Within r2SCAN+U, TlBe2WF8 in R-3 is found to have a hole mass (in the ab plane) of 8.7 m_e.
Within DFT (r2SCAN), Rb₂TlHoF₆ in I4/m is found to have a hole mass (in the ab plane) of 2.0 m_e and a hole mass (along c) of 1.1 m_e.
Rb₂MnI₅ in I4mm was studied in r2SCAN+U+rVV10, where its hole mass (in the ab plane) equals 0.23 m_e and its hole mass (along c) equals 0.98 m_e.
K₃Cu₂HP₄O₁₄ in P1̄ was studied in DFT (r2SCAN), where its hole mass (along [110]) equals 3.6 m_e, its hole mass (at 14° from [1−10]) equals 12 m_e and its hole mass (at 13° from the normal to the ab plane) equals 38 m_e.
Cs₂(AsF₆)Cl in R3̄m was studied in DFT (r2SCAN), where its hole mass (in the ab plane) equals 28 m_e.
Sc2PdPtSb2 in Pm was studied in DFT (r2SCAN), where its hole mass (at 7° from c) equals 0.35 m_e, its hole mass (at 7° from the normal to the bc plane) equals 0.36 m_e and its hole mass (along b) equals 0.37 m_e.
GdY(PO₄)₂ in I4̄m2 was studied in DFT (r2SCAN), where its hole mass (in the ab plane) equals 2.5 m_e and its hole mass (along c) equals 8.4 m_e.
Within r2SCAN+rVV10, C₁₄H₁₇NO₃ in Cc is found to have a hole mass (along b) of 1.9 m_e and a hole mass (along a) of 6.8 m_e.
Within r2SCAN+rVV10, C11H12O6 in P-1 is found to have a hole mass (at 22° from [1−10]) of 5.3 m_e, a hole mass (at 20° from a) of 7.4 m_e and a hole mass (at 6° from the normal to the ab plane) of 18 m_e.
Within DFT (r2SCAN), PrTaO4 in P21/c is found to have a hole mass (along b) of 3.6 m_e, a hole mass (at 7° from [101]) of 3.8 m_e and a hole mass (at 7° from [10−1]) of 5.5 m_e.
C17H15BrO2S in P-1 was studied in r2SCAN+rVV10, where its hole mass (at 20° from [1−11]) equals 9.4 m_e, its hole mass (at 26° from the normal to the bc plane) equals 14 m_e and its hole mass (at 10° from b) equals 30 m_e.
Within r2SCAN+rVV10, Nd2TeS2 in P-3m1 is found to have a hole mass (in the ab plane) of 0.66 m_e and a hole mass (along c) of 0.45 m_e.
C12H10N4O6 in C2/c was studied in r2SCAN+rVV10, where its hole mass (at 9° from [101]) equals 9.2 m_e, its hole mass (at 4° from [10−1]) equals 32 m_e and its hole mass (along b) equals 46 m_e.
Fe₂VO₃(PO₄) in Cm was studied in r2SCAN+U, where its hole mass (along b) equals 3.7 m_e, its hole mass (at 2° from a) equals 5.3 m_e and its hole mass (at 2° from the normal to the ab plane) equals 36 m_e.
Within r2SCAN+rVV10, C₆H₂₀Cl₄N₄ in C2/m is found to have a hole mass (at 12° from the normal to the bc plane) of 3.2 m_e, a hole mass (at 12° from c) of 11 m_e and a hole mass (along b) of 12 m_e.
YRhTeO₆ in P3̄1c was studied in DFT (r2SCAN), where its hole mass (in the ab plane) equals 5.8 m_e and its hole mass (along c) equals 13 m_e.
Within r2SCAN+U+rVV10, RbMgNiCl₆ in C2 is found to have a hole mass (at 4° from a) of 6.8 m_e.
Cs₂KSb₂Cl₉ in P3̄m1 was studied in r2SCAN+rVV10, where its hole mass (in the ab plane) equals 1.8 m_e and its hole mass (along c) equals 0.54 m_e.
Within r2SCAN+rVV10, Tl₃Bi₂NpS₆ in C2/m is found to have a hole mass (along b) of 8.6 m_e, a hole mass (at 13° from [101]) of 20 m_e and a hole mass (at 17° from [10−1]) of 33 m_e.
Within DFT (r2SCAN), Cr₂VSe₄ in C2/m is found to have a hole mass (normal to the bc plane) of 1.0 m_e, a hole mass (along b) of 1.0 m_e and a hole mass (along c) of 1.6 m_e.
Within DFT (r2SCAN), Nb₁₂MoO₃₃ in P1 is found to have a hole mass (along a) of 3.5 m_e and a hole mass (at 2° from [01−1]) of 14 m_e.
Within r2SCAN+U, Li₂CdNiF₆ in R3 is found to have a hole mass (in the ab plane) of 26 m_e and a hole mass (along c) of 14 m_e.
Within DFT (r2SCAN), Sr₃Sn₂O₇ in Cmcm is found to have a hole mass (along b) of 3.2 m_e, a hole mass (along c) of 5.9 m_e and a hole mass (along a) of 30 m_e.
SrCrO4 in Cmcm was studied in DFT (r2SCAN), where its hole mass (along a) equals 2.6 m_e, its hole mass (along b) equals 4.3 m_e and its hole mass (along c) equals 9.3 m_e.
Within DFT (r2SCAN), TbAc2InO6 in P21/c is found to have a hole mass (at 2° from [10−1]) of 1.4 m_e, a hole mass (along b) of 1.6 m_e and a hole mass (at 22° from the normal to the bc plane) of 1.7 m_e.
Within r2SCAN+rVV10, Sr₃(SH)₄S in P3̄m1 is found to have a hole mass (in the ab plane) of 1.1 m_e and a hole mass (along c) of 6.2 m_e.
Within DFT (r2SCAN), Ba₇Cu₃H₁₇ in P31c is found to have a hole mass (in the ab plane) of 6.2 m_e and a hole mass (along c) of 0.69 m_e.
LaBi3O4Cl4 in Amm2 was studied in DFT (r2SCAN), where its hole mass (along b) equals 1.2 m_e, its hole mass (along a) equals 1.3 m_e and its hole mass (along c) equals 24 m_e.
Ca4N2Se in Cmcm was studied in DFT (r2SCAN), where its hole mass (along a) equals 0.64 m_e, its hole mass (along b) equals 3.9 m_e and its hole mass (along c) equals 5.2 m_e.
SrCaGe in Pnma was studied in DFT (r2SCAN), where its hole mass (along a) equals 0.40 m_e, its hole mass (along b) equals 0.71 m_e and its hole mass (along c) equals 4.7 m_e.
Mn₅SnO₈ in P1 was studied in r2SCAN+U, where its hole mass (along a) equals 1.2 m_e and its hole mass (at 17° from the normal to the ac plane) equals 19 m_e.
Within r2SCAN+rVV10, NaAg₂RhCl₈ in P1̄ is found to have a hole mass (at 14° from [110]) of 2.0 m_e, a hole mass (at 5° from [1−11]) of 2.5 m_e and a hole mass (at 14° from [1−1−1]) of 6.5 m_e.